DFT results

As measured, ZrSiO4 (I41/amd) has a size of the birefringence of 0.058 (zircon, normal (not metamict) type) and a refractive index of 1.92 (zircon, at 589 nm, 298 K). HSE06 with independent particles, at long wavelengths predicts that zirconium silicate (I4_1/amd) has a long-wavelength birefringence in the independent-particle approximation with HSE06 bands of 0.059 and a n(0) (HSE06, IPA) of 1.86.